Computed values

## CuInSnS4 [No. 74]
r2SCAN+rVV10 results
cell volume: 575.1 Å³
number of formula units Z: 4

## Ta5Ge3 [No. 140]
HSE results
cell volume (Z = 4): 523.5 Å³